Task: estimate the r²SCAN+rVV10 result for CuPS3 (R-3).
Answer: M_tot (monolayer) 0.92 μB per formula unit, single-layer thickness (outermost atoms, center to center) 3.12 angstrom, monolayer strain on release from the crystal 0.0 %, bulk interlayer spacing 6.37 angstrom and shortest interatomic distance between layers 3.79 angstrom